When Pb₃Bi₂Te₆ (R3̄m, rhombohedral) is calculated with r2SCAN+rVV10+SOC, the unit cell volume (hexagonal axes, 33 atoms) is 1134 Å³.

We ran r2SCAN on CsNaCaI₄ (Pnma, orthorhombic) and found that its volume of the conventional unit cell is 1204 Å³, its number of atoms in the cell is 28 and its volume per atom is 43.00 Å³.

When Zr6FeBi2 (P-62m) is calculated with r2SCAN, the cell volume (9 atoms) is 200.9 Å³.

We ran MACE-MPA-0 (machine-learned potential) on LiAg₂La₃O₆ (C2/m, monoclinic) and found that its cell volume is 467.7 Å³, its number of formula units Z is 2 and its volume per atom is 19.49 Å³.

When Sc₂Ru₃Co₃C₂ (P4̄m2, tetragonal) is calculated with PBE, the unit cell volume (Z = 1) is 123.7 Å³.

When Nb₃HfO₈ (Immm, orthorhombic) is calculated with r2SCAN+rVV10, the unit cell volume is 574.1 Å³, the number of formula units Z is 4 and the volume per atom is 11.96 Å³.

We ran PBEsol on SrBe₂Ge₂ (I4/mmm, tetragonal) and found that its volume of the unit cell (Z = 2) is 167.0 Å³ and its volume per atom is 16.70 Å³.

We ran PBE on lead(II) carbonate (Pnma, orthorhombic) and found that its unit cell volume (Z = 4) is 309.3 Å³.